Computed values

Q: What does r²SCAN give for potassium lutetium double phosphate (K$_3$Lu(PO$_4$)$_2$) [P2$_1$/m]?
A: The K 3p orbital occupancy per atom is 6.0, the band center ε_3p − E$_{VBM}$ of occupied K states is -11.40 eV, the Lu 5d orbital occupancy per atom is 1.2, the band center ε_5d − E$_{VBM}$ of occupied Lu states is -3.45 eV, the Lu 4f orbital occupancy per atom is 14 and the band center ε_4f − E$_{VBM}$ of occupied Lu states is -2.04 eV.

Task: estimate the PBEsol result for RuK$_2$O$_2$F$_4$ [C2/m] (remark: doubtful).
Answer: harmonic average of the effective mass of holes over crystal directions 6.602 m_0

Q: What does r²SCAN give for the (10$\bar{1}$) AuLa$_2$P$_2$O surface [C2/m]?
A: The workfunction is 3.21 eV.

Q: What does r²SCAN give for ZnMoTiHf [P4mm]?
A: The absorptive part of the interband relative permittivity at 0.5 eV is 84, the absorptive part of the interband relative permittivity at 0.75 eV is 34, the absorptive part of the interband relative permittivity at 1 eV is 21, the absorptive part of the interband relative permittivity at 1.25 eV is 21, the absorptive part of the interband relative permittivity at 1.5 eV is 21 and the absorptive part of the interband relative permittivity at 2 eV is 16.

Q: What does PBEsol give for ZnPtCa$_2$ [Amm2] (remark: without LO-TO splitting)?
A: The maximum zone-center phonon frequency (no LO-TO splitting) is 213 cm^-1.

Task: estimate the r2SCAN with spin–orbit coupling result for Ba3Te2S [P-3m1].
Answer: Seebeck tensor component S$_{aa}$ at 900 K without doping -417 μV/K and c-axis Seebeck coefficient α$_c$ (undoped, T = 900 K) -798 μV/K

Task: estimate the r²SCAN result for TaMo5 [Cmmm].
Answer: L* 81, color coordinate a* 0.00, CIELAB b* -1 and chroma in the CIE L*a*b* colour space 1

Q: What does r2SCAN with HSE06 band edges give for a Cl-for-O substitution ($\mathrm{Cl_{O}}$) in Pr$_5$Si$_2$O$_{17}$Se$_3$F [P$\bar{1}$] (site 2i at 0.36 0.67 0.09, in the growth that favours it most)?
A: The E$_f$(q = +1, E$_F$ = E$_{VBM}$) is -0.21 eV, the E$_f$(q = 0, E$_F$ = E$_{VBM}$) is 2.00 eV and the E$_f$(q = -1, E$_F$ = E$_{VBM}$) is 4.92 eV.